{"compound": "tetragonal BiCu₃", "space_group": "I4/mmm, no. 139", "system": "same cell size and shape as Ni₃Bi", "method": "r²SCAN", "bulk modulus [GPa]": 202}
{"compound": "orthorhombic ZnNi₂Fe", "space_group": "Pmma, no. 51", "method": "r²SCAN", "bulk modulus [GPa]": 175}
{"compound": "Sr3Rh2Sn4", "space_group": "C2/m", "method": "r²SCAN", "bulk modulus [GPa]": 53}
{"compound": "monoclinic AsSe₂", "space_group": "P2₁, no. 4", "method": "r²SCAN+rVV10", "bulk modulus [GPa]": 18}